First-principles data

| crystal | space group | case | theory | result |
|---|---|---|---|---|
| Ti$_{5}$Ir$_{4}$In | P4/mmm | - | r2SCAN meta-GGA | d(log moment)/d(log volume) 3.89; bulk modulus −V(∂P/∂V) 181 GPa |
| Li$_{2}$ZnW$_{2}$O$_{8}$ | P$\bar{1}$ | T = 600 K | r2SCAN meta-GGA | a-axis lattice thermal conductivity 2.0 W/m-K; lattice thermal conductivity along the b axis 1.7 W/m-K; lattice part of the thermal conductivity along c 1.8 W/m-K |